Q: What does PET-MAD-S 1.6 (machine-learned potential) give for CuPbS7Y3 (P63, hexagonal)?
A: The unit-cell volume is 521.8 Å³, the number of atoms in the cell is 24 and the volume per atom is 21.74 Å³.